Simulation summary

SrPdCuGa₂ (space group P4/nmm, No. 129) was studied in r²SCAN, where its field gradient Vzz (Sr) equals -0.36 ×10²¹ V/m², its field gradient's asymmetry (Sr) equals 0.00, its quadrupole coupling size (Sr) equals 2.65 MHz, its highest NQR line (Sr) equals 0.442 MHz, its field gradient Vzz (Pd) equals 2.18 ×10²¹ V/m² and its field gradient's asymmetry (Pd) equals 0.00.
Ti₂Ta₂Ir (space group I4/mmm, No. 139) was studied in r²SCAN, where its field gradient Vzz (Ti) equals 0.07 ×10²¹ V/m², its field gradient's asymmetry (Ti) equals 0.00, its quadrupole coupling size (Ti) equals 0.410 MHz, its highest NQR line (Ti) equals 0.088 MHz, its field gradient Vzz (Ta) equals 15.4 ×10²¹ V/m² and its field gradient's asymmetry (Ta) equals 0.00.